Computed values

formula	symmetry	theory	result
CsI3	Pnma	r²SCAN+rVV10	first moment of the normalized cesium partial phonon density of states 53 cm-1; first moment of the normalized iodine partial phonon density of states 68 cm-1
aluminum tungsten oxide AlWO4	Cmmm, #65	r²SCAN+U	first moment of the normalized aluminum partial phonon density of states 394 cm-1; first moment of the normalized tungsten partial phonon density of states 174 cm-1; first moment of the normalized oxygen partial phonon density of states 503 cm-1
barium nickel chromium oxide BaNiCr2O8	R-3, #148	r²SCAN+U	first moment of the normalized barium partial phonon density of states 82 cm-1; first moment of the normalized nickel partial phonon density of states 209 cm-1; first moment of the normalized chromium partial phonon density of states 452 cm-1; first moment of the normalized oxygen partial phonon density of states 447 cm-1
Zn2Sn2AsP3	C2, #5	DFT (r2SCAN)	first moment of the normalized zinc partial phonon density of states 148 cm-1; first moment of the normalized tin partial phonon density of states 138 cm-1; first moment of the normalized arsenic partial phonon density of states 179 cm-1; first moment of the normalized phosphorus partial phonon density of states 293 cm-1
Bi2MgTiO6	P1	DFT (r2SCAN)	first moment of the normalized bismuth partial phonon density of states 99 cm-1; first moment of the normalized magnesium partial phonon density of states 347 cm-1; first moment of the normalized titanium partial phonon density of states 344 cm-1; first moment of the normalized oxygen partial phonon density of states 400 cm-1
NdAuGe	P63mc	DFT (r2SCAN)	first moment of the normalized neodymium partial phonon density of states 97 cm-1; first moment of the normalized gold partial phonon density of states 82 cm-1; first moment of the normalized germanium partial phonon density of states 155 cm-1
niobium aluminum nitride Nb3Al2N	P4_132, #213	DFT (r2SCAN)	first moment of the normalized niobium partial phonon density of states 194 cm-1; first moment of the normalized aluminum partial phonon density of states 302 cm-1; first moment of the normalized nitrogen partial phonon density of states 512 cm-1
garnet-type Sr3Y2Ge3O12	-	DFT (r2SCAN)	first moment of the normalized strontium partial phonon density of states 144 cm-1; first moment of the normalized yttrium partial phonon density of states 199 cm-1; first moment of the normalized germanium partial phonon density of states 295 cm-1; first moment of the normalized oxygen partial phonon density of states 436 cm-1
La-Sn compound La3Sn7	Cmmm, #65	DFT (r2SCAN)	first moment of the normalized lanthanum partial phonon density of states 102 cm-1; first moment of the normalized tin partial phonon density of states 88 cm-1
aluminum hydride AlH3	R-3c, #167	DFT (r2SCAN)	first moment of the normalized aluminum partial phonon density of states 305 cm-1; first moment of the normalized hydrogen partial phonon density of states 1146 cm-1
NdSbO4	P21/c	DFT (r2SCAN)	first moment of the normalized neodymium partial phonon density of states 141 cm-1; first moment of the normalized antimony partial phonon density of states 240 cm-1; first moment of the normalized oxygen partial phonon density of states 440 cm-1
CdGaSbSe	R3m, #160	r²SCAN+rVV10	first moment of the normalized cadmium partial phonon density of states 97 cm-1; first moment of the normalized gallium partial phonon density of states 167 cm-1; first moment of the normalized antimony partial phonon density of states 130 cm-1; first moment of the normalized selenium partial phonon density of states 149 cm-1
Ni-Cu compound Ni3Cu	P4/mmm, #123	DFT (r2SCAN)	first moment of the normalized nickel partial phonon density of states 210 cm-1; first moment of the normalized copper partial phonon density of states 190 cm-1
strontium aluminum oxide SrAl4O7	C2/c, #15	DFT (r2SCAN)	first moment of the normalized strontium partial phonon density of states 136 cm-1; first moment of the normalized aluminum partial phonon density of states 482 cm-1; first moment of the normalized oxygen partial phonon density of states 490 cm-1
LaNi2B2C	I4/mmm, #139	DFT (r2SCAN)	first moment of the normalized lanthanum partial phonon density of states 126 cm-1; first moment of the normalized nickel partial phonon density of states 186 cm-1; first moment of the normalized boron partial phonon density of states 533 cm-1; first moment of the normalized carbon partial phonon density of states 596 cm-1
Ca2CuRh3O8	Cm	DFT (r2SCAN)	first moment of the normalized calcium partial phonon density of states 229 cm-1; first moment of the normalized copper partial phonon density of states 171 cm-1; first moment of the normalized rhodium partial phonon density of states 250 cm-1; first moment of the normalized oxygen partial phonon density of states 451 cm-1
Cu2CdSiTe2Se2	Fmm2, #42	r²SCAN+rVV10	first moment of the normalized copper partial phonon density of states 121 cm-1; first moment of the normalized cadmium partial phonon density of states 94 cm-1; first moment of the normalized silicon partial phonon density of states 330 cm-1; first moment of the normalized tellurium partial phonon density of states 121 cm-1; first moment of the normalized selenium partial phonon density of states 152 cm-1
barium chromium fluoride BaCrF5	P2_12_12_1, #19	r²SCAN+U	first moment of the normalized barium partial phonon density of states 95 cm-1; first moment of the normalized chromium partial phonon density of states 345 cm-1; first moment of the normalized fluorine partial phonon density of states 296 cm-1
K2CdSb(SH)S3	P-1, #2	r²SCAN+rVV10	first moment of the normalized potassium partial phonon density of states 104 cm-1; first moment of the normalized cadmium partial phonon density of states 100 cm-1; first moment of the normalized antimony partial phonon density of states 125 cm-1; first moment of the normalized hydrogen partial phonon density of states 1137 cm-1; first moment of the normalized sulfur partial phonon density of states 202 cm-1
aluminum tin oxide Al4SnO7	Pmn2_1, #31	DFT (r2SCAN)	first moment of the normalized aluminum partial phonon density of states 476 cm-1; first moment of the normalized tin partial phonon density of states 121 cm-1; first moment of the normalized oxygen partial phonon density of states 488 cm-1
mercury zinc sulfide HgZnS2	Pmc2_1, #26	DFT (r2SCAN)	first moment of the normalized mercury partial phonon density of states 58 cm-1; first moment of the normalized zinc partial phonon density of states 144 cm-1; first moment of the normalized sulfur partial phonon density of states 254 cm-1
K4U3MoO12	I4/mmm	r²SCAN+U	mean phonon frequency 261 cm-1; θ_D (from mean phonon frequency) 501 K; width of the largest phonon bandgap 0 cm-1; vibrational energy at 0 K 48.5 meV atom⁻¹; specific heat at constant volume at 298 K 0.368 J g⁻¹ K⁻¹
cesium vanadium bromide CsVBr3	P6_3/mmc, #194	r²SCAN+U+rVV10	first moment of the normalized cesium partial phonon density of states 51 cm-1; first moment of the normalized vanadium partial phonon density of states 198 cm-1; first moment of the normalized bromine partial phonon density of states 107 cm-1
Cs2GeCl6	Fm-3m, #225	r²SCAN+rVV10	first moment of the normalized cesium partial phonon density of states 61 cm-1; first moment of the normalized germanium partial phonon density of states 198 cm-1; first moment of the normalized chlorine partial phonon density of states 175 cm-1